Calculated properties

r2SCAN+rVV10 predicts that C8H6F3IO6S [#2] has an average electron effective mass of 3.50 m₀.
r2SCAN meta-GGA predicts that the Lu3Si5–O-terminated diamond (111) interface has an interface energy of -6.11 J m⁻².
GGA-PBEsol gives Al3TiHf4 [#69] ((001) plane strained biaxially by +1.5%) a density of states N(E) averaged over approximately E_F ± 0.2 eV of 1.016 states/eV per atom, a strain energy per atom of 3.600 meV atom⁻¹ and an average in-plane stress (tensile positive) of 2.397 GPa.
r2SCAN meta-GGA predicts that AlFeLa2 [#8] has a shear modulus of 10.0 GPa, a Young's modulus of elasticity of 26.9 GPa, a Poisson's ratio of 0.34, a crystal density of 5.36 g/cm3, a modulus of hydrostatic compression of 25.1 GPa and an A_U of 9.5.
r2SCAN + spin-orbit coupling predicts that PtRhFe2 [#123] has a Fe orbital moment for magnetization along the c axis of 0.057 Bohr magnetons.
DD-PBE0 gives Ba4S3O [#12] (in the unit cell of Ra4S3O) a theoretical E_gap of 3.54 eV.
r2SCAN meta-GGA predicts that Ga2MoNb2 [#127] has a density of states at the Fermi level of 0.32 per eV per atom.
HSE06 + spin-orbit coupling gives holes in ZnAgLaAs2 [#156] a S (900 K, doping 1e+18 cm⁻³) of 285 μV/K, a S (900 K, doping 1e+19 cm⁻³) of 357 μV/K, a S (900 K, doping 1e+20 cm⁻³) of 204 μV/K and a S (900 K, doping 1e+21 cm⁻³) of 99 μV/K.
r2SCAN meta-GGA predicts that ZnFe7 [#225] has a density of states at the Fermi level of 0.54 per eV per atom.
r2SCAN+rVV10 predicts that the (100) surface plane of Cs3SbO3 [#198] (2 Cs termination above O, from the bulk band edges) has a surface ionization energy of 3.27 eV.
r2SCAN meta-GGA predicts that Cu3Mg3S4Te2 [#156] has a min. optical phonon freq. at Γ (imag. as negative) of 18.02 cm^-1.
r2SCAN+rVV10 predicts that In4Te3Se [#31] has a density-of-states mass m_d* for holes of 0.80 m₀, a hole effective density of states (Nv) at 300 K of 1.8e+19 per cm³ and a valence-band separation E_v1 − E_v2 of 0.00 eV.
r2SCAN+rVV10 predicts that a neutral vacant Ti site in TiGeTe6 [#12] (Ti-rich conditions) has a formation energy before relaxation of 5.10 eV and a change in net magnetic moment of 0.0 Bohr magnetons.
r2SCAN+rVV10 gives SnAs2Te4 [#166] a bulk modulus of 36 GPa.
r2SCAN+U gives V2MgO4 [#57] a conduction-band effective mass along c of 4.1 m₀, an electron effective mass m_e* along the a direction of 7.6 m₀ and an electron effective mass m_e* along the b direction of 11 m₀.
r2SCAN+rVV10 shifted to the HSE06 gap predicts that BeNH [P4/nmm] has a n_o(589 nm) of 1.81 and a n (E ∥ c, λ = 589 nm) of 1.76.
HSE06 hybrid DFT gives Hg2CeF8 [#121] a theoretical E_gap of 3.67 eV.
r2SCAN meta-GGA predicts that Ca2AsH [P4/nmm] has a magnitude of the H quadrupole coupling constant of 0.0031 MHz and a position of the highest-frequency peak in the hydrogen NQR spectrum of 0.0023 MHz.
DD-RSH-CAM gives a substitutional F impurity at the Se site in cristobalite-like germanium diselenide [#122] a full width at half maximum of the emission band at 300 K for electron capture at charge 0 of 0.48 eV.
r2SCAN+rVV10 with HSE06 band edges gives a substitutional Co impurity at the Mg site in Mg2Na14Te9 [#147] a photoluminescence linewidth at 300 K for recombination of a valence-band hole with the defect in charge state -1 of 0.31 eV.
r2SCAN+U+rVV10 gives Ni2Fe10O15(SeO3)2 [P321] a formation energy from the elements of -1.51 eV per atom.
r2SCAN+rVV10 with HSE06 band edges gives a Th self-interstitial in thorium nitride bromide [#129] a number of unpaired electrons (q = +4) of 0.00, a number of unpaired electrons (q = +3) of 1, a number of unpaired electrons (q = +1) of 3, a number of unpaired electrons (q = 0) of 2, a number of unpaired electrons (q = -1) of 1 and a number of unpaired electrons (q = -2) of 0.00.
r2SCAN meta-GGA predicts that amorphous tantalum-silicon-nitrogen (36 at.% Ta, 14 at.% Si and 50 at.% N) (remark: a learned potential made the glass) has a constant-volume specific heat (harmonic approximation, 100 K) of 0.108 J g⁻¹ K⁻¹, a constant-volume specific heat (harmonic approximation, 150 K) of 0.155 J g⁻¹ K⁻¹, a constant-volume specific heat (harmonic approximation, 200 K) of 0.192 J g⁻¹ K⁻¹, a constant-volume specific heat (harmonic approximation, 250 K) of 0.221 J g⁻¹ K⁻¹, a constant-volume specific heat (harmonic approximation, 300 K) of 0.243 J g⁻¹ K⁻¹ and a constant-volume specific heat (harmonic approximation, 400 K) of 0.272 J g⁻¹ K⁻¹.
r2SCAN meta-GGA predicts that V4Hf3N7 [#12] has a volume of 10.2 Å^3/atom.